First-principles data

NiVO3 (P-1) by DFT (r2SCAN) -> unit cell volume 96.90 Å³, number of atoms in the cell 10
tetragonal Cu5Al2Si (I4/mmm, #139) by DFT-PBEsol -> unit cell volume (Z = 2) 196.8 Å³